Compound, Symmetry, Case, Theory, Remark, Result
O8PtS2, "P2_1/c, No. 14", -, r2SCAN+rVV10, -, average volume per atom 13.0 A^3/atom
IrO2, "P4_2/mnm, No. 136", (101) surface plane, r2SCAN, -, surface energy σ 2.00 J/m²
La2RuInC, P4/mmm, -, r2SCAN, "metallic, and in good metals electrons carry most of the heat", B/G 2.42; longitudinal wave velocity 4.44 km s⁻¹; S-wave velocity VS 2.29 km s⁻¹; average sound velocity 2.56 km s⁻¹; Debye temperature θD 267 K; minimum lattice thermal conductivity 0.62 W/m-K
Ge2YZn, "I4/mmm, No. 139", -, r2SCAN, -, Y 4d projected DOS at the Fermi level (states/eV per Y atom) 0.27; Zn 3d projected DOS at the Fermi level (states/eV per Zn atom) 0.011; Ge 4s projected DOS at the Fermi level (states/eV per Ge atom) 0.025; Ge 4p projected DOS at the Fermi level (states/eV per Ge atom) 0.38